DFT results

monoclinic intermetallic Fe5Co2 in #12 | mBEEF | total spin moment: 16.74 μB per formula unit
CsMn2N2 in I4/mmm | DFT-r2SCAN | total spin moment: 0.00 μB per formula unit
trigonal Ba3Fe2PbSe9 (barium iron lead selenide) in #164 | DFT (LDA) (remark: another spin order may be lower) | total spin moment: 5.63 μB per formula unit
tetragonal intermetallic Fe4Pt4Ni5 in #87 | DFT-r2SCAN | total spin moment: 17.94 μB per formula unit
orthorhombic Sc2BN in #63 | DFT-r2SCAN | total spin moment: 0.00 μB per formula unit
orthorhombic BaCdSe2 (barium cadmium selenide) in #62 | r²SCAN+rVV10 | total spin moment: 0.00 μB per formula unit
triclinic BaSr6Ga4HfTa4O24 in #1 | DFT-r2SCAN | total spin moment: 0.00 μB per formula unit
tetragonal intermetallic ZrNb2Al4 in #139 | DFT-r2SCAN | total spin moment: 0.00 μB per formula unit
monoclinic NbB3 (niobium boride) in #15 | DFT-PBEsol | total spin moment: 0.00 μB per formula unit
rhombohedral intermetallic LiPd2Al4 in #166 | DFT-r2SCAN | total spin moment: 0.00 μB per formula unit
CuZn2GaPo4 in Pmn21 | DFT-r2SCAN | total spin moment: 0.00 μB per formula unit
orthorhombic intermetallic WNi2 in #71 | revTPSS | total spin moment: 0.00 μB per formula unit
orthorhombic AcTiO3 (actinium titanium oxide) in #62 | DFT-r2SCAN (remark: the magnetic order is undecided) | total spin moment: 1.0 μB per formula unit
CsCl-type CdO | DFT-HSE06 | total spin moment: 0.00 μB per formula unit
tetragonal Cs3AuC4 (cesium gold carbide) in #119 | DFT-HSE06 | total spin moment: 0.00 μB per formula unit
orthorhombic intermetallic La2YMn4Sn4 in #71 | v2-sregTM (remark: not the ground state) | total spin moment: 15.80 μB per formula unit
MgAl3Ge in P4/nmm | DFT-r2SCAN | total spin moment: 0.00 μB per formula unit
tetragonal intermetallic VFe8 in #139 | DFT-r2SCAN (remark: doubtful) | total spin moment: 17.28 μB per formula unit
Na3CaOF3 in Pm-3m | DFT-r2SCAN | total spin moment: 0.00 μB per formula unit
c-BN | r²SCAN+rVV10 | total spin moment: 0.00 μB per formula unit
orthorhombic K5Th4Ir12Si12 (potassium thorium iridium silicide) in #65 | r²SCAN+rVV10 | total spin moment: 0.00 μB per formula unit
Mn2RhB2 in Cmmm | DFT (LDA) (remark: another spin order may be lower) | total spin moment: 4.82 μB per formula unit
cubic Os4AlSi3 (osmium aluminum silicide) in #229 | DFT-PBEsol | total spin moment: 0.00 μB per formula unit
tetragonal HfNb4C5 (hafnium niobium carbide) in #139 | DFT-PBEsol | total spin moment: 0.00 μB per formula unit
orthorhombic ErOF in #67 | PBEsol+U | total spin moment: 0.00 μB per formula unit
tetragonal Sr7Al4O12Te in #123 | DFT-r2SCAN | total spin moment: 0.00 μB per formula unit
trigonal MgZnAsI in #156 | DFT-r2SCAN | total spin moment: 0.00 μB per formula unit
tetragonal Fe5Si7 (iron silicide) in #107 | DFT-r2SCAN (remark: another spin order may be lower) | total spin moment: 5.27 μB per formula unit
Li4As2O7 in C2 | DFT-PBE | total spin moment: 0.00 μB per formula unit
orthorhombic MnBO3 in #62 | DFT-PBE | total spin moment: 4.0 μB per formula unit
melilite-type Be2Nd2SiO7 | HISS (remark: other calculations of this phase find no net moment) | total spin moment: 6.0 μB per formula unit
Zn2AuAlTe4 in I-42m | DFT-r2SCAN | total spin moment: 0.00 μB per formula unit